Calculated properties

formula  symmetry  method  result
Ni3Zn2PtCu9  Cm  PET-OMat-S (machine-learned potential)  conventional cell volume 364.2 Å³; number of formula units Z 2
CaSnTe2  P4/mmm  PBEsol  cell volume V 125.8 Å³; number of atoms in the cell 4
MnO<sub>16</sub>Ta<sub>2</sub>Ti<sub>5</sub>  Pmmm  r2SCAN+U  unit cell volume 261.8 Å³; number of formula units Z 1
W  Im-3m  PBEsol  cell volume V 31.45 Å³; number of atoms in the cell 2
In<sub>4</sub>P<sub>3</sub>Sb  Cm  GFN1-xTB (tight binding)  volume of the conventional unit cell 450.9 Å³; number of atoms in the cell 16; volume per atom 28.18 Å³
MgSe<sub>2</sub>Zr  P6<sub>3</sub>/mmc  SCAN  conventional cell volume 161.0 Å³; number of atoms in the cell 8
NbO<sub>4</sub>Ti  Cmmm  r2SCAN  unit cell volume 133.3 Å³; number of formula units Z 2; volume per atom 11.11 Å³
Ga3AlN4  Cm  GFN1-xTB (tight binding)  unit cell volume 204.9 Å³; number of atoms in the cell 16; volume per atom 12.80 Å³
L21 GaNi<sub>2</sub>Ta  -  r2SCAN  volume of the conventional unit cell 207.7 Å³; number of formula units Z 4
In2Ga2Sb3As  P4mm  r2SCAN+SOC  conventional cell volume (8 atoms) 203.6 Å³
Rh2Pt2Ni3Al7  P4/mmm  HISS  unit-cell volume (Z = 1) 178.7 Å³
CaHNSr  R3m  HSE06  cell volume V (hexagonal axes, 12 atoms) 215.2 Å³
InPt<sub>2</sub>SiSr<sub>2</sub>  P4mm  r2SCAN+SOC  unit cell volume (Z = 1) 150.8 Å³
Ge3Sn6C  R3m  PET-OMAD-S (machine-learned potential)  volume of the conventional unit cell (hexagonal axes, 30 atoms) 809.0 Å³; volume per atom 26.97 Å³
MoW<sub>2</sub>Zr  P2/m  PW91  volume of the conventional unit cell (4 atoms) 68.51 Å³
BiLi<sub>3</sub>Se<sub>3</sub>  R3c  PBEsol  unit-cell volume (hexagonal axes) 916.9 Å³; number of atoms in the cell 42; volume per atom 21.83 Å³
Ge<sub>7</sub>Nb<sub>6</sub>Ni<sub>16</sub>  Fm-3m  r2SCAN  unit cell volume (116 atoms) 1465 Å³
TaNb3N4  Pm  MACE-MPA-0 (machine-learned potential)  conventional cell volume (8 atoms) 102.0 Å³; volume per atom 12.75 Å³
BiTeI  Pnma  r2SCAN+D3  conventional cell volume 447.7 Å³; number of atoms in the cell 12; volume per atom 37.31 Å³
orthorhombic Bi<sub>2</sub>O<sub>5</sub>Si  Cmc2<sub>1</sub>  PBE  unit cell volume 466.2 Å³; number of atoms in the cell 32
AlCTi<sub>2</sub>  R-3m  rev-vdW-DF2  unit cell volume (hexagonal axes) 167.6 Å³; number of formula units Z 3
Cr2WN4  Fd-3m  PBE  volume of the unit cell 590.2 Å³; number of atoms in the cell 56; volume per atom 10.54 Å³
CuLaTe  P-6m2  HSE12  volume of the conventional unit cell 73.38 Å³; number of atoms in the cell 3; volume per atom 24.46 Å³
Au<sub>4</sub>InLa  F-43m  MACE-MPA-0 (machine-learned potential)  unit-cell volume 520.1 Å³; number of atoms in the cell 24